r²SCAN+rVV10 run on BiBa4P (space group P4/mmm) finished: energy above the convex hull = 68 meV per atom, cohesive energy (E_coh) = 3.49 eV atom⁻¹, density of states at the Fermi level = 0.49 per eV per atom, γ_band = 6.90 mJ/(mol K²), crystal density = 5.19 g/cm³, ΔHf (incl. SOC) = -0.989 eV atom⁻¹